We ran HSE06 on Ba6As3O (space group Cmc21) and found that its computed band-gap energy is 0.00 eV.